monoclinic ordered SnS0.6Te0.4 (C2/m), on the lattice of Pb5S3Te2 by HISS+SOC => theoretical Eg 0.21 eV
SmTiO3 (Pnma) by HSE (remark: 4f levels left out) => theoretical Eg 2.03 eV
pyroxene-type BiGaO3, +2.4% uniaxial strain along [001], other dimensions held by HSE => theoretical Eg 3.18 eV
tetragonal Y2Pt3CuSn4 (P-4m2) by r²SCAN => theoretical Eg 0.00 eV
tetragonal LaTaS4 (I41/amd) by HSE => theoretical Eg 2.49 eV
Z-phase CrTaN by r²SCAN => theoretical Eg 0.00 eV
tetragonal NaEuCr2O8 (I-4) by HSE => theoretical Eg 2.58 eV
orthorhombic Sn5Pb3Si2 (Imm2), -4.5% biaxial strain in the (010) plane, other dimensions held by GGA-PBEsol => theoretical Eg 0.00 eV